## scheelite-type barium tungstate in I4<sub>1</sub>/a, no. 88, substitutional N impurity at the O site
r2SCAN with HSE06 band edges results
(3+/2+) thermodynamic transition level above the valence band edge: 0.86 eV
(3+/2+) thermodynamic transition level below the conduction band edge: 5.45 eV
(0/-) thermodynamic transition level above the valence band edge: 2.69 eV
(0/-) thermodynamic transition level below the conduction band edge: 3.62 eV

## Ba4Ir3O10 in Cmce
r²SCAN results
bulk modulus: 108 GPa